DFT results

Ba2AgIn2 in C2/m was studied in DFT-r2SCAN, where its volume of the unit cell equals 655.8 Å³, its number of formula units Z equals 4 and its volume per atom equals 32.79 Å³.